{"compound": "zinc-blende AlP", "system": "Li dopant on an Al site (Li_Al)", "method": "r²SCAN, against HSE06's band edges", "defect-related photoluminescence (PL) peak energy [eV]": 0.72, "classical capture barrier [eV]": 0.37}